Computed values

| compound | symmetry | experiment | theory | result |
|---|---|---|---|---|
| beta-SnS | - | SnS (Pnma): electron mass = 0.45 m_e (density-of-states, approximate); SnS (orthorhombic, Pnma): electron mass = 0.45 m_e (density-of-states) | r²SCAN+rVV10 | electron mass parallel to the b-axis 0.093 mₑ; me* along c 0.67 mₑ; effective electron mass in the a direction 0.79 mₑ |
| Ag3PuCl6 | R-3 | - | r²SCAN+rVV10 | effective mass of conduction electrons within the a–b plane 34 mₑ; me* along c 24 mₑ |